We ran PBEsol on orthorhombic ordered Hf₀.₇₅Zr₀.₂₅N (Cmmm) and found that its elastic Debye temperature θ_D is 537.9 K.